Calculated properties

compound; space group; method; remark; total magnetic moment [μB per formula unit]
KZn(BH4)3; R3; r2SCAN meta-GGA; -; 0.00
TaW8Re4Si26; I4/m; r2SCAN meta-GGA; -; 0.00
ZrRhCoAl; F-43m; r2SCAN meta-GGA; not the ground state; 1.0
La5Sc; Cmmm; r2SCAN meta-GGA; -; 1.04
CsRbLa2Th2Ti2O12; Pmma; r2SCAN meta-GGA; -; 0.00
CaAg3O(PO4)3; P21/m; r2SCAN meta-GGA; -; 0.2
B2 MnNi; Pm-3m; AM05; -; 4.29
BaAgNiF6; C2; r²SCAN+U; -; 0.00
Co4Ni5In; P4/mmm; HSE06 hybrid DFT; "doubtful: the cell isn't fully relaxed; another spin order may be lower"; 12.32
LiCa4B3N6; Im-3m; r2SCAN meta-GGA; -; 0.00
LiCuVO4; Imma; PBE+U; other calculations of this phase find no net moment; 1.00
PdGeAs2; P21/c; r²SCAN+rVV10; -; 0.00
Hf4PdAu; Cmmm; r2SCAN meta-GGA; -; 0.00
GeTeO5; P21/c; r2SCAN meta-GGA; -; 0.00
Li2SrVCl6; R3; r²SCAN+U; -; 3.0
Cs2AgGaF6; R-3m; r²SCAN+rVV10; -; 0.00